DFT results

AuSnIrS$_{3}$ [Cmcm]
functional: r²SCAN
distance to the convex hull: 84 meV per atom
cohesive energy per atom: 4.15 eV atom⁻¹
density of states at the Fermi energy: 0.30 per eV per atom
band-structure Sommerfeld coefficient γ$_{band}$: 4.20 mJ/(mol K²)
density: 8.12 g/cc
DFT+SOC formation energy: -0.368 eV atom⁻¹